Simulation summary

1. Mg4Sc6HfZr [I4/mmm], -1% biaxial strain in the (001) plane: HISS mean density of states in a window of roughly ±0.4 eV centred on E_F 0.667 states/eV per atom, ΔE vs. the undeformed cell 0.829 meV per atom, mean in-plane stress σ_∥ (positive = tensile) -0.544 GPa
2. Pd2RhS4 [Imma, no. 74]: r²SCAN real part of the dielectric constant at a wavelength of 633 nm 4.3, dielectric loss factor ε″ at 633 nm wavelength 16
3. barium orthovanadate (0001) (R-3m)/lanthanum oxide (0001) (P-3m1) heterojunction: r2SCAN+rVV10 with HSE06 band edges valence band offset E_v(Ba3V2O8) − E_v(La2O3) -0.93 eV, conduction band offset E_c(Ba3V2O8) − E_c(La2O3) -0.86 eV
4. CaMg4Ag [Pmma, no. 51]: r²SCAN elastic stiffness constant C11 52.0 GPa, elastic stiffness constant C12 36.0 GPa, elastic stiffness constant C13 26.4 GPa, elastic stiffness constant C22 47.9 GPa, elastic stiffness constant C23 30.0 GPa, elastic stiffness constant C33 63.5 GPa